r2SCAN predicts that Pt2Si3 (P63/mmc) has a ⟨γ⟩_Wulff of 1.19 J m⁻², a Wulff area fraction of the main facet family of 35 %, a flatness of the Wulff construction of 1, an equilibrium crystal shape (ECS) elongation of 1.05, a sphericity of the equilibrium crystal shape of 0.96 and a formation energy of a 5 nm nanoparticle of -0.386 eV per atom. r2SCAN predicts that rhombohedral Ti₃VC₄ (R-3m) has a ⟨γ⟩_Wulff of 1.59 J m⁻², a Wulff area fraction of the main facet family of 100 %, a flatness of the Wulff construction of 1, an equilibrium crystal shape (ECS) elongation of 1, a sphericity of the equilibrium crystal shape of 0.81 and a formation energy of a 5 nm nanoparticle of -0.730 eV per atom. r2SCAN+rVV10 gives tetragonal LiY₂I₃ (I4/mmm) (face: (0 0 1)) a ⟨γ⟩_Wulff of 0.29 J m⁻², a Wulff area fraction of the main facet family of 57 %, a flatness of the Wulff construction of 2.93, an equilibrium crystal shape (ECS) elongation of 1, a formation energy of a 5 nm nanoparticle of -1.041 eV per atom and an A({001})/A_total from the Wulff construction of 57 %. r2SCAN predicts that SrCaNi2Zn2 (Pmc21) has a ⟨γ⟩_Wulff of 0.76 J m⁻², a Wulff area fraction of the main facet family of 49 %, a flatness of the Wulff construction of 1.05, an equilibrium crystal shape (ECS) elongation of 1.26, a sphericity of the equilibrium crystal shape of 0.92 and a formation energy of a 5 nm nanoparticle of -0.023 eV per atom. r2SCAN gives MgIrO4 (P2/c) a ⟨γ⟩_Wulff of 1.022 J m⁻², a Wulff area fraction of the main facet family of 29 %, a flatness of the Wulff construction of 1.04, an equilibrium crystal shape (ECS) elongation of 1.37 and a formation energy of a 5 nm nanoparticle of -1.368 eV per atom. r2SCAN predicts that cubic Ta₈C₇ (Fm-3m) has a ⟨γ⟩_Wulff of 1.80 J m⁻², a flatness of the Wulff construction of 1, an equilibrium crystal shape (ECS) elongation of 1 and a formation energy of a 5 nm nanoparticle of -0.475 eV per atom. PBEsol predicts that NbBO4 (I41/amd) has a ⟨γ⟩_Wulff of 0.98 J m⁻², a flatness of the Wulff construction of 1.45, an equilibrium crystal shape (ECS) elongation of 1, a sphericity of the equilibrium crystal shape of 0.89 and a formation energy of a 5 nm nanoparticle of -2.599 eV per atom.